Calculated properties

DFT-r2SCAN gives the neutral Ge vacancy (V_Ge) in Sr2GeO4 in P21/c, #14 (Ge-rich growth conditions) a defect formation enthalpy ΔHf of 8.60 eV.